DFT results

* orthorhombic TcP3 in Pnma: HSE06 + SOC n_i at 600 K 2e+16 cm^-3, n_i at 900 K 8.8e+17 cm^-3
* N-terminated diamond(111)–Er3Si5 interface: DFT (r2SCAN) interfacial energy γ 2.78 J/m^2
* monoclinic YAuGa in C2/m: DFT (r2SCAN) density ρ 9.540 g/cc, average nearest-neighbour interatomic distance 2.728 Å, unit cell dimension a 10.46 Å, lattice parameter b 4.455 Å, c-axis lattice parameter 7.140 Å, β (conventional cell) 131.9 deg
* Ca2InBiSb in P21/m: r²SCAN+rVV10 electric field gradient V_zz at In -5.63 ×10²¹ V/m², quadrupole asymmetry parameter for indium 0.86, absolute value of the nuclear quadrupole coupling constant of indium 105 MHz, highest pure quadrupole resonance frequency of indium 16.4 MHz, electric field gradient V_zz at Bi -77.7 ×10²¹ V/m², quadrupole asymmetry parameter for bismuth 0.51
* 413 MAX phase AlTi4N3: r²SCAN + SOC (remark: The undoped crystal's own electrons and holes change the coefficient by 10 μV/K or more up to 10²¹ per cm³ at 300 K, up to 10²¹ at 600 K and up to 10²¹ at 900 K, and the second set's often at heavier doping and lower temperature too. Those values, of which some even have their sign reversed, hang on the overlap, and on giving electrons and holes the same relaxation time. r2SCAN can close a real gap. HSE06 gives these bands no gap) S_a (undoped, 300 K) -14 μV/K, S_a (undoped, 600 K) -45 μV/K, S_a (undoped, 900 K) -57 μV/K
* monoclinic Sr2CdIrO6 in C2/m: hybrid DFT (HSE06) calculated direct band gap 2.11 eV
* triclinic CsC2N7O6 in P-1: DFT (r2SCAN) electron band mass 20.00 m_0
* triclinic C8H20NiO8 in P-1: r²SCAN+rVV10 ratio of bulk modulus to shear modulus 1.72, longitudinal sound velocity v_L 5.13 km s⁻¹, shear wave velocity 2.94 km s⁻¹, average elastic wave velocity v_m 3.26 km s⁻¹, Debye temp. 491 K, κ_min 1.6 W/(m·K)
* antimony telluride (0001)/osmium diantimonide (010): r²SCAN+rVV10 with HSE06 band edges band offset VBM(film) − VBM(substrate) 0.609 eV, band offset CBM(film) − CBM(substrate) -0.0638 eV
* MgTaPd6 in P4/mmm: DFT (PBEsol) DOS near E_F (about ±0.2 eV) 0.487 states/eV per atom, G_Hill 81.35 GPa, Hill Young's modulus E_H 212.6 GPa, second-order elastic constant C11 256.2 GPa, second-order elastic constant C12 155.4 GPa, second-order elastic constant C13 146.8 GPa
* monoclinic Th10Hf5TiO32 in P2: DFT (r2SCAN) net magnetic moment μ 0.00 μ_B/atom
* tetragonal SrCa2GeN in P4/mmm: DFT (r2SCAN) average volume per atom 23.8 Å^3/atom